Simulation summary

* Tl3ScSb2S6 (C2/m), 121Sb Mössbauer spectrum: r2SCAN+rVV10 δ<sub>IS</sub> (Sb, rel. to InSb) -8.40 mm/s, e²qQ for Sb 0.20 mm/s, main component V<sub>zz</sub> of the EFG tensor at Sb -0.45 ×10²¹ V/m², (V<sub>xx</sub> − V<sub>yy</sub>)/V<sub>zz</sub> at the Sb site 0.34
* MnInWO6 (P42nm): r2SCAN+U E above hull 59 meV/atom, crystallographic density D<sub>x</sub> 7.15 g/cc
* VFeB3 (Cmcm): DFT (r2SCAN) net magnetization 0.00 Bohr magnetons per atom
* InMnLaTe<sub>3</sub> (Pnma): DFT (r2SCAN) T<sub>MF</sub> 175 K, paramagnetic Curie–Weiss temperature -239 K, spin-wave bandwidth 20 meV
* ZrGeO<sub>4</sub> (I4<sub>1</sub>/amd), temperature: 300: DFT (r2SCAN) κ<sub>L</sub> along the highest-κ direction at room temperature (r2SCAN, BTE) 15.67 W m-1 K-1, directionally averaged lattice thermal conductivity κ<sub>l</sub> at room temperature for a monoisotopic composition (Peierls–Boltzmann equation, r2SCAN) 14.14 W m-1 K-1, 4-phonon to total scattering rate ratio for heat-carrying modes (phonon BTE, r2SCAN, 300 K) 4.8 %, κ-weighted median phonon MFP (r2SCAN, BTE, 300 K) 35.5 nm, lattice thermal conductivity along the a axis at room temperature from the Boltzmann transport equation with r2SCAN 13.04 W m-1 K-1, lattice contribution to the thermal conductivity along b at room temperature (Boltzmann transport, r2SCAN meta-GGA) 13.04 W m-1 K-1
* Rh<sub>2</sub>SiSb (P2<sub>1</sub>/m), Sb-121 Moessbauer spectrometry: DFT (r2SCAN) δ<sub>IS</sub> (Sb, rel. to InSb) 0.95 mm/s, e²qQ for Sb 5.65 mm/s, main component V<sub>zz</sub> of the EFG tensor at Sb 12.9 ×10²¹ V/m², (V<sub>xx</sub> − V<sub>yy</sub>)/V<sub>zz</sub> at the Sb site 0.99
* EuCa<sub>2</sub>BaSb<sub>2</sub>O (I4mm): r2SCAN+rVV10 net magnetization 1.00 Bohr magnetons per atom
* MoRhNi (P63/mmc), on the lattice of TaRhNi: WC net magnetization 0.27 Bohr magnetons per atom